DFT results

At the r²SCAN+rVV10 level, spinel magnesium indium selenide shows a magnetic moment of 0.00 μB per formula unit. According to r²SCAN+U, CrTiVO6 (space group P42nm) has a total spin moment of 3.00 μB per formula unit. At the r²SCAN level, monoclinic neodymium phosphate (remark: 4f moments left out) shows a magnetic moment of 0.00 μB per formula unit. According to PBEsol, Ru₃Co (space group Imm2) (remark: another spin order may be lower) has a magnetic moment of 0.53 μB/formula unit.